DFT results

vdW-DF-cx predicts that Zn2Au2La in I4/mmm has a unit cell volume of 204.8 Å³, a number of formula units Z of 2 and a volume per atom of 20.48 Å³.
r2SCAN meta-GGA predicts that CrRh2VO6 in R3 has a volume of the conventional unit cell (hexagonal axes) of 306.0 Å³ and a number of atoms in the cell of 30.
r2SCAN meta-GGA gives NbTa2VC2 in Pm a unit-cell volume of 79.16 Å³ and a number of atoms in the cell of 6.
r2SCAN meta-GGA gives Ge5C in I-4m2 a unit-cell volume (Z = 2) of 226.2 Å³.
r2SCAN meta-GGA predicts that Ti2PbBaO6 in P3m1 has a cell volume of 381.9 Å³ and a number of atoms in the cell of 30.
r2SCAN meta-GGA predicts that Zn4S2SeTe in Pm has a unit-cell volume of 179.7 Å³, a number of formula units Z of 1 and a volume per atom of 22.46 Å³.
r2SCAN meta-GGA predicts that Y5GeSe4 in I4/m has a unit cell volume (Z = 2) of 486.4 Å³.
r2SCAN meta-GGA predicts that CuNaTe in Pnma has a volume of the conventional unit cell of 261.8 Å³ and a number of atoms in the cell of 12.
r2SCAN meta-GGA gives PbGa2MgN4 in I-42m a unit-cell volume of 209.4 Å³ and a number of atoms in the cell of 16.
GFN1-xTB (tight binding) gives In4P3As in R3m a unit-cell volume (hexagonal axes) of 646.2 Å³ and a number of formula units Z of 3.
MACE-MPA-0 (machine-learned potential) predicts that Pt2Ni2Cu3Ru in I4mm has a volume of the conventional unit cell of 207.7 Å³ and a number of formula units Z of 2.
r2SCAN meta-GGA predicts that InSbO4 (indium antimonate) in P2/c has a unit cell volume (Z = 2) of 145.2 Å³.